DFT results

| compound | method | interfacial energy γ [J/m^2] |
|---|---|---|
| ZrCu5/c-BN(001) stack | r²SCAN | 3.19 |